Calculated properties

Within r2SCAN, MoC (molybdenum monocarbide) [P6_3mc, hexagonal] is found to have a unit cell volume of 95.54 Å³ and a number of formula units Z of 4.
Within r2SCAN, PbHgF3 [Cmce] is found to have a volume of the unit cell (40 atoms) of 677.6 Å³ and a volume per atom of 16.94 Å³.
Hg4CdSe4Te [Cm, monoclinic] was studied in Stillinger-Weber (force field), where its unit-cell volume equals 581.8 Å³ and its number of formula units Z equals 2.
BiSF [P3m1, trigonal] was studied in rev-vdW-DF2, where its volume of the unit cell equals 61.67 Å³ and its number of formula units Z equals 1.